Calculated properties

PET-OMat-S (machine-learned potential) run on NbRuFeIn (F-43m) finished: unit cell volume (Z = 4) = 248.7 Å³